Computed values

* AgBi₃Se₅ (C2/m): r²SCAN+rVV10 ΔE_hull 4 meV atom⁻¹, energy of cohesion 3.09 eV per atom, crystallographic density Dx 7.61 g/cm3, DFT+SOC formation energy -0.303 eV per atom
* I4̄2m Cu₂CdGeTe₄ (001)/F4̄3m SiC (100) interface: r²SCAN+rVV10 with HSE06 band edges hole barrier from Cu₂CdGeTe₄ into SiC 2.06 eV, electron barrier from SiC into Cu₂CdGeTe₄ 0.36 eV
* HTT La₂NiO₄: HSE06 a-axis lattice constant 5.482 Å, lattice parameter b 5.483 Å, unit-cell edge length c 12.46 Å, crystallographic density Dx 7.103 g/cm3, mean nearest-neighbour (NN) spacing 2.126 Å; vs measured: a = 3.855, c = 12.652 Å (K2MgF4 type); La2NiO4 (Fmmm): density 7.02 g/cm³ (powder, 298 K, from literature cell parameters, X-ray density)
* K3LiNp2S6 (C2/m): r²SCAN+rVV10 ΔE_hull 1 meV atom⁻¹, energy of cohesion 4.48 eV per atom, crystallographic density Dx 4.31 g/cm3, DFT+SOC formation energy -1.749 eV per atom
* AgIr₂La₂ (Immm): r2SCAN g(EF) 0.61 per eV per atom
* SrCaRu2Si2 (P4mm): r2SCAN reflectance dip wavelength 630 nm, reflectivity at the bottom of the spectral dip 36 %
* Sr2Cu3ZnSn4 (P-4m2): r2SCAN density of states at the Fermi energy including spin-orbit interaction 0.37 per eV per atom
* YRh on 3C-SiC (001): r²SCAN with HSE06 band edges (remark: this method failed its lab check) ΦBn 0.77 eV, ΦBp 1.45 eV
* Rh₉Si₂Y₃Zr₃ (P6̄2m): r2SCAN cell volume per atom 17.3 Å³ per atom
* Au₂CuInTe₄ (I4̄2m): r²SCAN+rVV10 absolute value of eQV_zz/h at the indium nucleus 17.7 MHz, highest NQR transition frequency for In 2.96 MHz, electric field gradient (EFG) Vzz at tellurium nuclei -15.0 ×10²¹ V/m², asymmetry parameter η of the Te EFG tensor 0.06
* Ca₇HfN₆ (Ibam): r2SCAN ΔE_hull 53 meV atom⁻¹, energy of cohesion 4.70 eV per atom, crystallographic density Dx 3.75 g/cm3, DFT+SOC formation energy -1.157 eV per atom
* Co₂MgO₈V₂ (C2/m): r²SCAN+U elastic stiffness constant C11 235 GPa, elastic stiffness constant C12 98.7 GPa, elastic stiffness constant C13 90.9 GPa, elastic stiffness constant C22 204 GPa, elastic stiffness constant C23 86.0 GPa, elastic stiffness constant C33 223 GPa
* As₂CaO₆ (C2/m): r2SCAN lowest optical phonon frequency at Γ (imaginary shown as negative) -181.8 cm⁻¹, mean electronic dielectric constant ε∞ 2.969, isotropically averaged refractive index n(λ → ∞) 1.723; vs measured: As2CaO6 (P-31m): refractive index 1.629 (at 589 nm, least principal value)
* Ge₄La₂NiPt₃ (P4̄m2): r2SCAN cell volume per atom 19.0 Å³ per atom
* Cu3Zn4Al (C2/m): r2SCAN elastic stiffness constant C46 1.6 GPa
* AuRh₅Zn₆ (Immm): r2SCAN reflectivity (450 nm) 53 %, reflectivity (550 nm) 55 %, reflectivity (633 nm) 54 %, reflectivity (650 nm) 54 %